Calculations on PbCdSSe in Pmm2, no. 25 with PET-MAD-S 1.6 (machine-learned potential) yield a unit-cell volume of 128.0 Å³ and a number of atoms in the cell of 4.

Calculations on RhTlKF₆ in P312, no. 149 with DFT-r2SCAN yield a cell volume V of 164.4 Å³ and a number of atoms in the cell of 9.

With DFT-r2SCAN, we obtain for ilmenite-type magnesium metastannate a unit-cell volume (hexagonal axes, 30 atoms) of 338.4 Å³ and a volume per atom of 11.28 Å³.

Calculations on Co₄CaAs₂ in P4₂/mnm, no. 136 with MACE-MPA-0 (machine-learned potential) yield a unit cell volume of 195.4 Å³ and a number of atoms in the cell of 14.

With PET-OMat-S (machine-learned potential), we obtain for Cu₂Pd₄CaSr₃Ge₆ in Cm, no. 8 a volume of the conventional unit cell (32 atoms) of 674.2 Å³.

Calculations on Ca2C in Fm-3m with optB86b-vdW yield a conventional cell volume (12 atoms) of 241.2 Å³ and a volume per atom of 20.10 Å³.

Calculations on InAl4NAs4 in Imm2 with optB88-vdW yield a cell volume (Z = 2) of 425.3 Å³.

With DFT-PBEsol, we obtain for CdSi2 in R-3m a unit cell volume (hexagonal axes) of 179.6 Å³ and a number of atoms in the cell of 9.

Calculations on PbMn₃ in Cmcm, no. 63 with SevenNet-0 (machine-learned potential) yield a unit cell volume of 269.7 Å³, a number of formula units Z of 4 and a volume per atom of 16.86 Å³.

With vdW-DF3-opt2, we obtain for Pb3GeBr8 in R-3m a cell volume V (hexagonal axes, Z = 3) of 1201 Å³.

Calculations on TaSiCSn in Pmm2, no. 25 with MACE-MPA-0 (machine-learned potential) yield a unit-cell volume of 140.1 Å³ and a number of formula units Z of 2.

With DFT (LDA), we obtain for Ag2Al2SSe3 in C2 a volume of the conventional unit cell of 359.6 Å³, a number of atoms in the cell of 16 and a volume per atom of 22.48 Å³.

Calculations on GaKC₂O₆ in R-3, no. 148 with vdW-DF2 yield a unit cell volume (hexagonal axes, Z = 3) of 375.8 Å³.

With DFT-r2SCAN, we obtain for Hg₄Cd₂SeS₅ in Cm, no. 8 a unit cell volume (24 atoms) of 633.2 Å³ and a volume per atom of 26.38 Å³.

Calculations on Cu₄Pt₅ in I4/mmm, no. 139 with DFT-PBEsol (remark: doubtful: two programs disagree under PBEsol) yield a unit cell volume of 244.0 Å³ and a number of atoms in the cell of 18.

Calculations on VReS₂Se₂ in P-6m2, no. 187 with rev-vdW-DF2 yield a volume of the conventional unit cell of 113.1 Å³ and a number of atoms in the cell of 6.

Calculations on Al₄SbPAs₂ in Pm, no. 6 with DFT-r2SCAN yield a volume of the conventional unit cell (8 atoms) of 190.4 Å³.

With DFT-PBEsol, we obtain for Na2CO3 in P21/m a conventional cell volume (12 atoms) of 147.0 Å³ and a volume per atom of 12.25 Å³.

With DFT-r2SCAN, we obtain for CuGeAsS in Pmn2₁, no. 31 a unit cell volume of 160.7 Å³ and a number of formula units Z of 2.

With DFT-r2SCAN, we obtain for InCu₃O₆ in C2/m, no. 12 a unit-cell volume of 1600 Å³ and a number of atoms in the cell of 140.

With DFT-PBEsol, we obtain for ZnCs₄Sb₂ in R-3m, no. 166 a unit cell volume (hexagonal axes, Z = 3) of 1066 Å³.

With DFT-r2SCAN, we obtain for Ta₂Hf₃Ge₃C in C2/m, no. 12 a unit cell volume (Z = 4) of 578.5 Å³.

Calculations on Al₂CS in P-4m2, no. 115 with DFT-r2SCAN yield a unit cell volume of 60.82 Å³, a number of formula units Z of 1 and a volume per atom of 15.21 Å³.

Calculations on cadmium(II) telluride with DFT-PBE yield a unit cell volume of 289.8 Å³ and a number of formula units Z of 4.

Calculations on Li2UBr6 in P-31c with rVV10 (remark: not the ground state) yield a cell volume V of 513.6 Å³, a number of atoms in the cell of 18 and a volume per atom of 28.53 Å³.

Calculations on ZrTiCSe in P-6m2 with BEEF-vdW yield a cell volume (8 atoms) of 120.8 Å³.

With r²SCANh, we obtain for Na3ScO2(N3)2 in R-3m a unit cell volume (hexagonal axes) of 441.4 Å³, a number of formula units Z of 3 and a volume per atom of 12.26 Å³.

Calculations on In₁₅Sc₁₅Cs₂Te₃₂ in R-3m, no. 166 with r²SCAN+rVV10 yield a unit-cell volume (hexagonal axes) of 5937 Å³, a number of atoms in the cell of 192 and a volume per atom of 30.92 Å³.

Calculations on Ca2Cu2Sn3 in Cmcm with r²SCAN+rVV10 yield a volume of the conventional unit cell of 636.4 Å³ and a number of atoms in the cell of 28.

Calculations on delta′-dititanium nitride with DFT-PBEsol yield a cell volume V of 148.1 Å³ and a number of atoms in the cell of 12.

Calculations on SnCuCaS₂ in P2₁/m, no. 11 with DFT-r2SCAN yield a cell volume of 847.2 Å³, a number of formula units Z of 8 and a volume per atom of 21.18 Å³.

Calculations on Cs₃SbF₆ in Fm-3m, no. 225 with DFT-PBE yield a unit-cell volume (40 atoms) of 1042 Å³.